{"formula": "cubic ScZrRu₂", "sg": "Fm-3m, #225", "xc": "PBEsol+DMFT", "electronic specific heat coefficient [mJ/(mol K²)]": 4.196}
{"formula": "orthorhombic SrTcO₃", "xc": "r2SCAN", "heat capacity Cv at 50 K [J/(mol K)]": 16.5, "heat capacity Cv at 100 K [J/(mol K)]": 45.5, "heat capacity Cv at 200 K [J/(mol K)]": 82.5, "heat capacity Cv at 298 K [J/(mol K)]": 99.5, "heat capacity Cv at 600 K [J/(mol K)]": 117.0, "heat capacity Cv at 1000 K [J/(mol K)]": 121.5}
{"formula": "orthorhombic Y₂Ag₄Al₃", "sg": "Fmmm, #69", "xc": "r2SCAN", "energy above hull (E_hull) [meV per atom]": 9, "cohesive energy (E_coh) [eV/atom]": 3.79, "total DOS at the Fermi energy [per eV per atom]": 0.33, "bare linear specific-heat coefficient γb [mJ/(mol K²)]": 6.93, "mass per unit volume [g cm⁻³]": 6.66}
{"formula": "tetragonal Fe₂CrAl", "sg": "P4mm, #99", "xc": "r2SCAN", "energy above hull (E_hull) [meV per atom]": 198, "cohesive energy (E_coh) [eV/atom]": 4.08, "total DOS at the Fermi energy [per eV per atom]": 0.43, "bare linear specific-heat coefficient γb [mJ/(mol K²)]": 4.04, "mass per unit volume [g cm⁻³]": 6.41}
{"formula": "TaNi2Pd", "sg": "Pmmn", "xc": "PBEsol+DMFT", "electronic specific heat coefficient [mJ/(mol K²)]": 6.180}
{"formula": "tetragonal Mg₃HfAu₄", "sg": "P4/mmm, #123", "xc": "r2SCAN", "energy above hull (E_hull) [meV per atom]": 24, "cohesive energy (E_coh) [eV/atom]": 3.73, "total DOS at the Fermi energy [per eV per atom]": 0.38, "bare linear specific-heat coefficient γb [mJ/(mol K²)]": 7.12, "mass per unit volume [g cm⁻³]": 12.01, "ΔHf (incl. SOC) [eV/atom]": -0.592}
{"formula": "a-Se-Sb-S (31 at.% Sb and 13 at.% S, balance Se)", "xc": "r2SCAN+rVV10", "remark": "a learned potential made the glass", "vibrational entropy at 300 K [k_B per atom]": 5.20, "zero-point vibrational energy (ZPVE) [meV per atom]": 24.2}
{"formula": "orthorhombic HfCrP", "sg": "Pnma, #62", "case": "(001) facet, 7.5 Å film", "xc": "PBEsol+DMFT", "electronic specific heat coefficient [mJ/(mol K²)]": 7.044}
{"formula": "monoclinic SrCa₇Mn₈O₂₃", "sg": "Pm, #6", "xc": "r2SCAN+U", "energy above hull (E_hull) [meV per atom]": 42, "total DOS at the Fermi energy [per eV per atom]": 0.08, "bare linear specific-heat coefficient γb [mJ/(mol K²)]": 7.4, "mass per unit volume [g cm⁻³]": 4.59}
{"formula": "Hf12Al3Sn", "sg": "P4/mmm", "xc": "r2SCAN", "energy above hull (E_hull) [meV per atom]": 25, "cohesive energy (E_coh) [eV/atom]": 5.90, "total DOS at the Fermi energy [per eV per atom]": 0.72, "bare linear specific-heat coefficient γb [mJ/(mol K²)]": 27.0, "mass per unit volume [g cm⁻³]": 11.86, "ΔHf (incl. SOC) [eV/atom]": -0.246}
{"formula": "monoclinic NaPbTi₂O₆", "sg": "C2/c, #15", "xc": "r2SCAN", "energy above hull (E_hull) [meV per atom]": 114, "cohesive energy (E_coh) [eV/atom]": 5.52, "total DOS at the Fermi energy [per eV per atom]": 0.16, "bare linear specific-heat coefficient γb [mJ/(mol K²)]": 3.8, "mass per unit volume [g cm⁻³]": 4.67, "ΔHf (incl. SOC) [eV/atom]": -2.454}
{"formula": "hexagonal NiCo₂Ge₂", "sg": "P-6m2, #187", "case": "(11-20) facet, 3.9 Å film", "xc": "PBEsol+DMFT", "remark": "not the ground state", "electronic specific heat coefficient [mJ/(mol K²)]": 50.20}
{"formula": "cubic WMn₂Si", "sg": "Fm-3m, #225", "case": "(110) facet, 4.1 Å film", "xc": "PBEsol+DMFT", "electronic specific heat coefficient [mJ/(mol K²)]": 35.508}
{"formula": "monoclinic FrV₂Br₆", "sg": "C2/m, #12", "xc": "r2SCAN+U+rVV10", "energy above hull (E_hull) [meV per atom]": 62, "total DOS at the Fermi energy [per eV per atom]": 0.41, "bare linear specific-heat coefficient γb [mJ/(mol K²)]": 8.73, "mass per unit volume [g cm⁻³]": 4.16, "ΔHf (incl. SOC) [eV/atom]": -1.287}
{"formula": "amorphous Sn58In31Ge11 oxide", "xc": "r2SCAN+rVV10", "remark": "a learned potential made the glass", "vibrational entropy at 300 K [k_B per atom]": 2.43, "zero-point vibrational energy (ZPVE) [meV per atom]": 67.8}
{"formula": "BaV10O15", "sg": "Cmce", "xc": "r2SCAN+U", "phonon contribution to the entropy (T = 50 K) [J/(mol K)]": 18, "phonon contribution to the entropy (T = 100 K) [J/(mol K)]": 81, "phonon contribution to the entropy (T = 200 K) [J/(mol K)]": 257, "phonon contribution to the entropy (T = 298 K) [J/(mol K)]": 432, "phonon contribution to the entropy (T = 600 K) [J/(mol K)]": 819, "phonon contribution to the entropy (T = 1000 K) [J/(mol K)]": 1134}
{"formula": "monoclinic ZrVS₃Se", "sg": "Pm, #6", "case": "+1.5% uniaxial strain along [010], other dimensions held", "xc": "PBEsol+DMFT", "electronic specific heat coefficient [mJ/(mol K²)]": 34.122}
{"formula": "Rb2SrTlSb2", "sg": "Pmc21", "xc": "r2SCAN+rVV10", "energy above hull (E_hull) [meV per atom]": 32, "cohesive energy (E_coh) [eV/atom]": 2.58, "total DOS at the Fermi energy [per eV per atom]": 0.16, "bare linear specific-heat coefficient γb [mJ/(mol K²)]": 2.28, "mass per unit volume [g cm⁻³]": 5.32, "ΔHf (incl. SOC) [eV/atom]": -0.660}
{"formula": "Zr6RhTe2", "sg": "P-62m", "xc": "r2SCAN", "energy above hull (E_hull) [meV per atom]": 0.0, "cohesive energy (E_coh) [eV/atom]": 5.64, "total DOS at the Fermi energy [per eV per atom]": 0.60, "bare linear specific-heat coefficient γb [mJ/(mol K²)]": 12.78, "mass per unit volume [g cm⁻³]": 7.69, "ΔHf (incl. SOC) [eV/atom]": -0.731}
{"formula": "Ti2ZrMoC4", "sg": "R3m", "case": "(11-20) surface, 6.2 Å film", "xc": "PBEsol+DMFT", "electronic specific heat coefficient [mJ/(mol K²)]": 8.552}
{"formula": "BiZn2O2(PO4)", "sg": "Pnma", "xc": "r2SCAN", "phonon contribution to the entropy (T = 50 K) [J/(mol K)]": 19, "phonon contribution to the entropy (T = 100 K) [J/(mol K)]": 62, "phonon contribution to the entropy (T = 200 K) [J/(mol K)]": 144, "phonon contribution to the entropy (T = 298 K) [J/(mol K)]": 211, "phonon contribution to the entropy (T = 600 K) [J/(mol K)]": 355, "phonon contribution to the entropy (T = 1000 K) [J/(mol K)]": 475}
{"formula": "orthorhombic Sc₃OS", "sg": "Cmcm, #63", "xc": "r2SCAN", "energy above hull (E_hull) [meV per atom]": 77, "cohesive energy (E_coh) [eV/atom]": 5.63, "total DOS at the Fermi energy [per eV per atom]": 0.42, "bare linear specific-heat coefficient γb [mJ/(mol K²)]": 4.95, "mass per unit volume [g cm⁻³]": 3.70}
{"formula": "tetragonal Sc₈Al", "sg": "I4/mmm, #139", "xc": "r2SCAN", "energy above hull (E_hull) [meV per atom]": 79, "cohesive energy (E_coh) [eV/atom]": 4.03, "total DOS at the Fermi energy [per eV per atom]": 1.02, "bare linear specific-heat coefficient γb [mJ/(mol K²)]": 21.60, "mass per unit volume [g cm⁻³]": 3.00}
{"formula": "rhombohedral Zr₂V₃Fe", "sg": "R-3m, #166", "xc": "r2SCAN", "energy above hull (E_hull) [meV per atom]": 3, "cohesive energy (E_coh) [eV/atom]": 5.06, "total DOS at the Fermi energy [per eV per atom]": 0.80, "bare linear specific-heat coefficient γb [mJ/(mol K²)]": 11.34, "mass per unit volume [g cm⁻³]": 6.71}